DFT (PBEsol) run on MgGa₂Te₄ in I4̄, No. 82 finished: lowest zone-center optical phonon frequency (negative if imaginary) = 53.77 cm-1, orientationally averaged electronic relative permittivity εr,∞ = 9.282, average lattice thermal conductivity at 300 K = 2.733 W/m-K, in-plane (⊥ c) lattice thermal conductivity at 300 K = 2.391 W/m-K, lattice contribution to the c-axis thermal conductivity at 300 K = 3.416 W/m-K, average κL at 300 K (isotopically pure) = 2.780 W/m-K